Calculated properties

We ran DFT-r2SCAN on trigonal Hf2N2Se (P-3m1, No. 164) and found that its unit cell volume is 74.87 Å³ and its number of atoms in the cell is 5.

When Na2WO4 (R-3) is calculated with MACE-MPA-0 (machine-learned potential), the unit cell volume (hexagonal axes) is 2472 Å³ and the number of atoms in the cell is 126.

When monoclinic N4S5 (P21, No. 4) is calculated with r²SCAN+D3(BJ), the unit cell volume (Z = 2) is 351.3 Å³.

We ran DFT-r2SCAN on tetragonal intermetallic TiV2Mn3 (P4/mmm, No. 123) (remark: doubtful) and found that its unit cell volume (Z = 1) is 80.71 Å³.

We ran r²SCAN+rVV10 on Na5TlC12(BH4)2 (P21/m) and found that its unit cell volume is 637.3 Å³, its number of formula units Z is 2 and its volume per atom is 11.38 Å³.

We ran DFT-HSE06 on monoclinic ordered Ba0.5Sr0.5PbS2 (P2/m, No. 10) and found that its unit cell volume is 227.5 Å³ and its number of atoms in the cell is 8.

We ran DFT-PBE on tetragonal Ga2AlSb3 (gallium aluminum antimonide) (I-4m2, No. 119) and found that its unit cell volume (Z = 2) is 359.5 Å³.

We ran PET-OMat-S (machine-learned potential) on TaNbO5 (C2/m) and found that its unit cell volume is 400.3 Å³ and its number of atoms in the cell is 28.

We ran r²SCAN+SOC on orthorhombic HfTa3Si2 (hafnium tantalum silicide) (Fmm2, No. 42) and found that its unit cell volume is 396.1 Å³ and its number of formula units Z is 4.

When Ti2VC2Si (P3m1) is calculated with DFT-HSE06, the unit cell volume is 134.8 Å³ and the number of formula units Z is 2.

We ran revPBE+D3 on L21 Rh2MnSn and found that its unit cell volume (Z = 4) is 237.3 Å³ and its volume per atom is 14.83 Å³.

We ran BEEF-vdW on W2TiMoS8 (P3m1) and found that its unit cell volume is 237.4 Å³ and its number of formula units Z is 1.

When triclinic intermetallic Au2CuAg3In8 (P1, No. 1) is calculated with DFT-PBEsol, the unit cell volume is 298.3 Å³ and the number of formula units Z is 1.

We ran PBE+D3 on rhombohedral MgZn4Se5 (magnesium zinc selenide) (R3m, No. 160) and found that its unit cell volume (hexagonal axes) is 716.9 Å³ and its number of formula units Z is 3.

When trigonal ordered Cd0.5Hg0.5S0.5Se0.5 (P3m1, No. 156) is calculated with TPSS, the unit cell volume (4 atoms) is 113.6 Å³ and the volume per atom is 28.41 Å³.

We ran DFT-HSE06 on rhombohedral Y3SeS2F3 (R32, No. 155) and found that its unit cell volume (hexagonal axes, Z = 3) is 465.0 Å³.